{"compound": "BaSr7Si16", "space_group": "Pm", "method": "PBEsol", "cell volume [Å³]": 600.4, "number of formula units Z": 1}
{"compound": "FrKBr2", "space_group": "R-3m", "method": "PET-MAD-S 1.6 (machine-learned potential)", "cell volume (hexagonal axes, Z = 3) [Å³]": 525.5, "volume per atom [Å³]": 43.79}
{"compound": "Ba3In2O6", "space_group": "I4/mmm", "method": "r²SCAN+rVV10", "cell volume (22 atoms) [Å³]": 377.7, "volume per atom [Å³]": 17.17}
{"compound": "ScAlO3", "space_group": "R32", "method": "PBE", "cell volume (hexagonal axes, 30 atoms) [Å³]": 309.2}
{"compound": "GaCl2I", "space_group": "P-1", "method": "MACE-MPA-0+D3(BJ) (machine-learned potential)", "cell volume (Z = 2) [Å³]": 262.1}
{"compound": "CuAgGa2Br8", "space_group": "C2", "method": "PBEsol", "cell volume [Å³]": 739.1, "number of atoms in the cell": 24}
{"compound": "KCo2In9", "space_group": "P6/mmm", "method": "r2SCAN", "cell volume (12 atoms) [Å³]": 280.7, "volume per atom [Å³]": 23.39}
{"compound": "Zn2SSe", "space_group": "P3m1", "method": "Stillinger-Weber (force field)", "cell volume [Å³]": 85.65, "number of formula units Z": 1}